DFT results

When O3-LiCrO₂ is calculated with HSE06, the volume of the unit cell (hexagonal axes) is 105.0 Å³ and the number of formula units Z is 3.

When GaAlN₂ (space group P3m1) is calculated with optB88-vdW, the volume of the unit cell (4 atoms) is 44.96 Å³.